Simulation summary

Within r²SCAN with independent particles and HSE06's gap, C₂₆H₂₂O₂N₆S₁₆ (P-1, triclinic) (gap: HSE06, wavelength: 589, thickness: 500) is found to have a spread of the onset of absorption between polarisations of 0.52 eV, an absorption coefficient at 589 nm of 0.14 per μm, a limiting solar efficiency of a film 500 nm thick of 2.9 % and an electronic permittivity by independent particles of 3.80.